{"formula": "BaSrTe2", "sg": "P4/mmm", "xc": "r2SCAN+rVV10", "remark": "without LO-TO splitting", "highest optical phonon frequency at Γ [cm⁻¹]": 123}
{"formula": "La2NNiSi", "sg": "P21/m", "xc": "r2SCAN meta-GGA", "5d-projected local density of states at the Fermi level per eV per lanthanum atom": 0.32, "4f-projected local density of states at the Fermi level per eV per lanthanum atom": 0.062, "3d-projected local density of states at the Fermi level per eV per nickel atom": 0.75, "3p-projected local density of states at the Fermi level per eV per silicon atom": 0.66, "2p-projected local density of states at the Fermi level per eV per nitrogen atom": 0.20}
{"formula": "CuLaO8W2", "sg": "P-1", "xc": "r2SCAN+SOC", "remark": "The undoped crystal's own electrons and holes change the coefficient by 10 μV/K or more up to 10¹⁸ per cm³ at 900 K, and the second set's often at heavier doping and lower temperature too. Those values hang on the gap, and on giving electrons and holes the same relaxation time. r2SCAN usually makes a gap too narrow. HSE06 gives these bands a gap of 2.64 eV", "Seebeck coefficient at zero doping and T = 900 K [μV/K]": -59}
{"formula": "C19H13BrO", "sg": "P-1", "xc": "r2SCAN+rVV10 shifted to the HSE06 gap", "index of refraction at 589 nm for light polarized almost perpendicular to the ac-plane": 1.66, "refractive index at 589 nm in a direction 12° from the a axis": 1.98, "n (λ = 589 nm, E at 16° to c)": 2.52}